First-principles data

Crystal & Space group & Method & Result \\
\hline
PdRhSrO6 & P312 & r2SCAN & unit cell volume 124.8 Å³; number of formula units Z 1 \\
Sc6O5 & C2/m & PBEsol & unit-cell volume (Z = 2) 260.0 Å³; volume per atom 11.82 Å³ \\
Sc8P3NS3 & R-3m & r2SCAN & cell volume (hexagonal axes, 45 atoms) 829.8 Å³ \\
Mg4CsAs3 & P4/mmm & PBEsol & unit-cell volume (8 atoms) 211.1 Å³; volume per atom 26.39 Å³ \\
BiY2O2 & I4/mmm & r2SCAN & unit-cell volume (Z = 2) 201.9 Å³ \\
NbTaC2 & P-6 & PET-OMAD-S (machine-learned potential) & unit cell volume (12 atoms) 143.8 Å³ \\
VHf2N4 & P-1 & r2SCAN & unit-cell volume 174.7 Å³; number of atoms in the cell 14; volume per atom 12.48 Å³ \\
HfTiMoCu & P4mm & PET-OMat-S (machine-learned potential) & volume of the conventional unit cell (Z = 1) 66.16 Å³ \\
β-FeB & Pnma & PBE & unit cell volume 63.60 Å³; number of formula units Z 4 \\
Na4SiSe4 & P42/nmc & r2SCAN+rVV10 & unit cell volume 531.9 Å³; number of formula units Z 2 \\
ZnSrO2 & R-3m & r2SCAN & unit cell volume (hexagonal axes, Z = 3) 225.1 Å³ \\
Hf5B2 & Cmmm & r2SCAN & cell volume V (14 atoms) 239.3 Å³ \\
W2SrS6 & C2/m & r2SCAN-L & conventional cell volume 427.7 Å³; number of atoms in the cell 18; volume per atom 23.76 Å³ \\
RuFe5Ti3Ge3 & Imm2 & PBEsol & volume of the conventional unit cell (Z = 2) 288.4 Å³ \\
Al3Li5Si2P2 & P42/nmc & HSE06 & unit cell volume (24 atoms) 398.9 Å³ \\
Bi2Au3Pd2 & P-1 & r2SCAN & conventional cell volume (7 atoms) 143.2 Å³ \\
Pd3Ag5 & C2/m & PBEsol & cell volume V 252.5 Å³; number of atoms in the cell 16 \\
CuIrSb & P63/mmc & r2SCAN+rVV10 & unit cell volume (Z = 2) 96.90 Å³; volume per atom 16.15 Å³ \\
CuAu2TiSe4 & P21/m & r2SCAN+rVV10 & unit-cell volume (16 atoms) 352.5 Å³ \\
CuCaOSe & P4/nmm & PBEsol+D3(BJ) & unit cell volume (8 atoms) 146.6 Å³; volume per atom 18.33 Å³ \\
Al2BiLaO6 & I-42m & PBEsol & volume of the unit cell 214.7 Å³; number of formula units Z 2 \\
face-centered cubic Au & - & LDA & volume of the conventional unit cell (4 atoms) 67.19 Å³; volume per atom 16.80 Å³ \\
WTiB & Cmcm & PET-MAD-S 1.6 (machine-learned potential) & unit cell volume (12 atoms) 147.7 Å³; volume per atom 12.31 Å³ \\
OsRbCsO4 & I-4 & HSE06 & conventional cell volume (14 atoms) 388.7 Å³; volume per atom 27.77 Å³ \\